Calculated properties

When triclinic PS2Se2Y in P-1, triclinic is calculated with r²SCAN+rVV10, the E_form is -1.11 eV/atom.